DFT results

| formula | space group | case | theory | result |
|---|---|---|---|---|
| HfMoTi2N4 | I-4m2 | on the lattice of HfZrTi2N4 | GGA-PBEsol | average nearest-neighbor distance ⟨dNN⟩ 2.151 Å; average nearest-neighbor distance at the 6-coordinate Mo site 2.212 Å |
| PbSb2O6 | P-31m | +2% biaxial (0001) strain at constant perpendicular cell length | GGA-PBEsol | average nearest-neighbor distance ⟨dNN⟩ 2.092 Å; shortest O–X distance (X in the first shell) 2.029 Å; longest O–X distance (X = first-shell neighbor) 2.029 Å |
| InAs | - | film with its surfaces parallel to the (10-10) planes, thickness ≈ 8 Å, P substituted for the outermost As | GGA-PBE | average nearest-neighbor distance ⟨dNN⟩ 2.563 Å; out-of-plane distance between the outermost atoms 5.334 Å; dNN between a substituted site and the rest of the film 2.494 Å |
| Ru | - | -2.4% biaxial (10-10) strain at constant perpendicular cell length | GGA-PBE | average nearest-neighbor distance ⟨dNN⟩ 2.606 Å; shortest Ru–X distance (X in the first shell) 2.606 Å; longest Ru–X distance (X = first-shell neighbor) 2.705 Å |